Within r2SCAN, VWSi4 (Cmmm) is found to have a conventional cell volume of 156.6 Å³ and a number of formula units Z of 2.

Within r2SCAN, Sr6Sn2ON (Fm-3m) is found to have a conventional cell volume (40 atoms) of 1116 Å³.

manganese(II) chromite (MnCr2O4) (Fd-3m) was studied in PBE, where its conventional cell volume equals 605.4 Å³ and its number of formula units Z equals 8.

Within PBE, face-centered cubic potassium metal is found to have a conventional cell volume of 253.1 Å³, a number of atoms in the cell of 4 and a volume per atom of 63.28 Å³.

Ta8W3Re5S2 (P4mm) was studied in r2SCAN+rVV10, where its conventional cell volume (18 atoms) equals 294.7 Å³ and its volume per atom equals 16.37 Å³.

KAgO (I4/mmm) was studied in r2SCAN+U, where its conventional cell volume (Z = 8) equals 527.0 Å³.

Ni2Ru4Pt3 (C2/m) was studied in r2SCAN, where its conventional cell volume equals 242.8 Å³, its number of atoms in the cell equals 18 and its volume per atom equals 13.49 Å³.

Cu2CoMnS4 (I-42m) was studied in r2SCAN, where its conventional cell volume equals 579.5 Å³ and its number of atoms in the cell equals 32.

Mg2ZnCdTe4 (Pm) was studied in r2SCAN, where its conventional cell volume (8 atoms) equals 262.5 Å³.

MgZn2Be3As3H3 (R3) was studied in PBEsol, where its conventional cell volume (hexagonal axes) equals 449.9 Å³ and its number of atoms in the cell equals 36.

Al3Au (Pm-3m) was studied in MACE-MPA-0 (machine-learned potential), where its conventional cell volume equals 65.00 Å³ and its number of atoms in the cell equals 4.

Within PBE, ScBeGe (P63/mmc) is found to have a conventional cell volume (6 atoms) of 94.02 Å³.

Within PET-OMat-S (machine-learned potential), K2ThPbSeS3 (Pm) is found to have a conventional cell volume (8 atoms) of 239.9 Å³.

Within SevenNet-0 (machine-learned potential), Pd8Ge3Si (P-6m2) is found to have a conventional cell volume of 181.5 Å³ and a number of formula units Z of 1.

KBa2O6I (Fm-3m) was studied in SevenNet-l3i5 (machine-learned potential), where its conventional cell volume equals 670.0 Å³ and its number of atoms in the cell equals 40.

MgAg4Al2 (I4/mmm) was studied in r2SCAN, where its conventional cell volume equals 252.1 Å³ and its number of atoms in the cell equals 14.

FeBi (Cmcm) was studied in PBEsol (remark: not the ground state), where its conventional cell volume (Z = 4) equals 160.9 Å³ and its volume per atom equals 20.11 Å³.

Within HSE06+D3(BJ), Bi2S2Se (R3m) is found to have a conventional cell volume (hexagonal axes) of 382.9 Å³, a number of formula units Z of 3 and a volume per atom of 25.53 Å³.

Within HSE06, caesium hexafluoroantimonate (CsSbF6) (R-3) is found to have a conventional cell volume (hexagonal axes, Z = 3) of 477.4 Å³.

Pb4CdS5 (Immm) was studied in r2SCAN, where its conventional cell volume equals 507.9 Å³ and its number of atoms in the cell equals 20.

TaCo (Pm-3m) was studied in HSE06 (remark: not the ground state), where its conventional cell volume (Z = 1) equals 29.39 Å³ and its volume per atom equals 14.69 Å³.

SbS2ClF6 (Cm) was studied in rev-vdW-DF2, where its conventional cell volume (Z = 2) equals 401.0 Å³.

Cs3FeF5 (C2/m) was studied in r2SCAN+U, where its conventional cell volume equals 800.3 Å³, its number of formula units Z equals 4 and its volume per atom equals 22.23 Å³.

Ta5Nb (P2/m) was studied in PBEsol, where its conventional cell volume (6 atoms) equals 106.0 Å³.

Within rVV10, HfZrSnS2Te3Se (Cm) is found to have a conventional cell volume of 523.0 Å³ and a number of atoms in the cell of 18.

PtCu2In (I-4m2) was studied in HSEsol+SOC, where its conventional cell volume equals 114.7 Å³, its number of formula units Z equals 2 and its volume per atom equals 14.34 Å³.

Within r2SCAN, Ti2B2N (R-3m) is found to have a conventional cell volume (hexagonal axes, Z = 3) of 134.1 Å³.

Within r2SCAN, In3AlP4 (I-42m) is found to have a conventional cell volume (16 atoms) of 388.6 Å³ and a volume per atom of 24.29 Å³.

GaAl2N2P (Cm) was studied in HSE12s, where its conventional cell volume equals 162.1 Å³ and its number of atoms in the cell equals 12.

ZrAlC2 (P4/mmm) was studied in PBE, where its conventional cell volume equals 46.99 Å³, its number of atoms in the cell equals 4 and its volume per atom equals 11.75 Å³.

PaCmFe4 (P-3m1) was studied in r2SCAN, where its conventional cell volume (12 atoms) equals 197.0 Å³.

Within r2SCAN, WNi5Zn4 (P4/mmm) is found to have a conventional cell volume (10 atoms) of 118.6 Å³.